Computed values

- Zn2YLaAs2O2 (space group #99), H_i center, at the chemical potential limit most favorable to the defect: r2SCAN with HSE06 band edges formation energy at the VBM for charge state +1 1.19 eV, formation energy at the VBM for charge state -1 2.58 eV
- tetragonal yttrium niobate (space group I4$_1$/a, #88), vacancy on the O sublattice (V$_\text{O}$), under the most favorable growth conditions for the defect: r2SCAN with HSE06 band edges (remark: further charges may be stable) formation energy at the VBM for charge state +2 -5.45 eV, formation energy at the VBM for charge state +1 -2.21 eV, formation energy at the VBM for charge state 0 1.80 eV
- Pr$_2$MoB$_2$O$_9$ (space group P$\bar{1}$, #2), O-site F (F$_\text{O}$), Wyckoff position 2i (0.36, 0.06, 0.38), at the chemical potential limit that most favours the defect: r2SCAN with HSE06 band edges (remark: further charges may be stable) formation energy at the VBM for charge state +1 -1.83 eV, formation energy at the VBM for charge state 0 1.50 eV
- BiScS$_3$ (space group P2$_1$/m, #11), S-site F (F$_\text{S}$), 2e site at (0.52, 0.25, 0.36), most favorable growth conditions for the defect: r2SCAN+rVV10 with HSE06 band edges formation energy at the VBM for charge state +1 -0.23 eV, formation energy at the VBM for charge state 0 1.57 eV
- Sc$_3$Ga$_5$O$_{12}$ (space group Ia$\bar{3}$d, #230), Sc-on-Ga antisite defect (Sc$_\text{Ga}$), 16a site (0, 0, 0), most favorable growth conditions for the defect: r2SCAN with HSE06 band edges (remark: further charges may be stable) formation energy at the VBM for charge state 0 0.43 eV
- W3Se4S2 (space group P-6m2), Se on S's site, in the growth that favours it most: r2SCAN+rVV10 with HSE06 band edges (remark: The perfect crystal gains by a distortion that a defect or a carrier set off in another calculation, so it is probably unstable at 0 K, and these numbers are for the undistorted form; Its formation energy is below zero at every Fermi level, so either the crystal takes up this defect in bulk, or a competing phase that would limit it isn't listed) formation energy at the VBM for charge state 0 -0.12 eV, formation energy at the VBM for charge state -1 1.59 eV
- MgCd$_2$S$_3$ (space group Imm2, #44), vacancy on the Mg sublattice (V$_\text{Mg}$), under the most favorable growth conditions for the defect: r2SCAN with HSE06 band edges (remark: further charges may be stable) formation energy at the VBM for charge state +4 0.58 eV, formation energy at the VBM for charge state +3 0.78 eV, formation energy at the VBM for charge state +2 0.79 eV, formation energy at the VBM for charge state 0 2.75 eV, formation energy at the VBM for charge state -1 3.57 eV, formation energy at the VBM for charge state -2 5.17 eV
- Zn$_2$TaN$_3$ (space group Cmc2$_1$, #36), N self-interstitial (N$_\text{i}$), host decomposition products as atomic reservoirs: r2SCAN with HSE06 band edges formation energy at the VBM for charge state +3 1.40 eV, formation energy at the VBM for charge state +2 1.33 eV, formation energy at the VBM for charge state +1 1.87 eV, formation energy at the VBM for charge state 0 3.25 eV, formation energy at the VBM for charge state -1 5.51 eV, formation energy at the VBM for charge state -2 9.24 eV
- InAsSe$_3$ (space group Cmc2$_1$, #36), Se-on-In antisite defect (Se$_\text{In}$), under the most favorable growth conditions for the defect: r2SCAN+rVV10 with HSE06 band edges (remark: further charges may be stable) formation energy at the VBM for charge state +1 0.50 eV, formation energy at the VBM for charge state 0 1.17 eV, formation energy at the VBM for charge state -1 1.83 eV
- α-silicon nitride, Si-site Cr (Cr$_\text{Si}$), Wyckoff 6c, x = 0.08, y = 0.51, z = 0, in the chemical potential limit that most favors the defect: r2SCAN with HSE06 band edges formation energy at the VBM for charge state -4 22.79 eV
- AuAsO$_4$ (space group C2/c, #15), O-site C (C$_\text{O}$), 8f site at (0.02, 0.23, 0.07), in equilibrium with the host's decomposition products: r2SCAN with HSE06 band edges (remark: further charges may be stable) formation energy at the VBM for charge state +2 3.98 eV, formation energy at the VBM for charge state +1 4.76 eV, formation energy at the VBM for charge state 0 5.50 eV
- Ti$_2$Pt$_2$SnSi (space group Pm, #6), Si-site Al (Al$_\text{Si}$), 1a site (0.25, 0, 0.24), most favorable growth conditions for the defect: r2SCAN with HSE06 band edges formation energy at the VBM for charge state 0 0.41 eV, formation energy at the VBM for charge state -1 0.43 eV
- KNaNdTaO$_5$ (space group P4/nmm, #129), O-site N (N$_\text{O}$), Wyckoff 2c, x = 0.25, y = 0.25, z = 0.97, in the chemical potential limit that most favors the defect: r2SCAN with HSE06 band edges formation energy at the VBM for charge state +2 -0.86 eV, formation energy at the VBM for charge state 0 2.11 eV, formation energy at the VBM for charge state -1 4.02 eV
- Ba$_3$SnTeS$_4$ (space group Cmcm, #63), Sn-site Sb (Sb$_\text{Sn}$), under the most favorable growth conditions for the defect: r2SCAN+rVV10 with HSE06 band edges (remark: further charges may be stable) formation energy at the VBM for charge state +1 -0.31 eV, formation energy at the VBM for charge state 0 1.27 eV, formation energy at the VBM for charge state -1 2.79 eV
- Ag1 Dy3 Ge1 S7 (space group P6₃, No. 173), Fe dopant on a Dy site, at the defect's most favorable μ limit: r2SCAN with HSE06 band edges formation energy at the VBM for charge state -3 8.21 eV
- Ca$_3$Ge$_2$P$_4$ (space group P2$_1$/c, #14), P-site Si (Si$_\text{P}$), 4e site at (0.49, 0.2, 0.77), most favorable growth conditions for the defect: r2SCAN with HSE06 band edges formation energy at the VBM for charge state +1 2.25 eV, formation energy at the VBM for charge state 0 1.88 eV, formation energy at the VBM for charge state -1 2.35 eV